{"compound": "Sr4CaS5", "space_group": "I4/mmm", "method": "HSE06 hybrid DFT", "θ_D from the mean sound velocity [K]": 354.5}